Simulation summary

| formula | symmetry | case | method | result |
|---|---|---|---|---|
| tetragonal TaSrO₃ | I4/mcm, no. 140 | (101)-oriented surface | r2SCAN meta-GGA | surface energy 1.27 J/m² |
| Ca2IrAl | R3m | - | r2SCAN+rVV10 | states at the Fermi level per eV per atom of its element (Ca 3d) 0.36; states at the Fermi level per eV per atom of its element (Ir 5d) 0.37; states at the Fermi level per eV per atom of its element (Al 3p) 0.52 |
| hexagonal ZnSn₂N | P6₃/mmc, no. 194 | - | r2SCAN meta-GGA | formation energy 0.46 eV per atom |
| monoclinic RuNiS₄ | P2₁/c, no. 14 | - | r2SCAN meta-GGA | bulk modulus 130 GPa |
| orthorhombic Cu₂MgSiS₂Se₂ | Fmm2, no. 42 | - | HSE06 hybrid DFT | formation energy -0.76 eV per atom |
| tetragonal ZnK₂CsH₅ | I4/mcm, no. 140 | - | r2SCAN meta-GGA | electrons per atom (filled shells, Cs 5p) 6.0; band centre from the valence band top (filled shells, Cs 5p) -7.93 eV; electrons per atom (filled shells, K 3p) 6.0; band centre from the valence band top (filled shells, K 3p) -13.72 eV; electrons per atom (filled shells, Zn 3d) 10; band centre from the valence band top (filled shells, Zn 3d) -5.80 eV |
| Au5Ga2Al2 | P-1 | - | r2SCAN meta-GGA | states at the Fermi level 0.25 per eV per atom |
| monoclinic C₁₃H₁₂O₄ | P2₁, no. 4 | - | r2SCAN+rVV10 | gap slope with pressure -90.4 meV/GPa; theoretical gap slope with log volume 1.14 eV; theoretical least direct gap slope with log volume 1.03 eV; hydrostatic bulk modulus 12.7 GPa |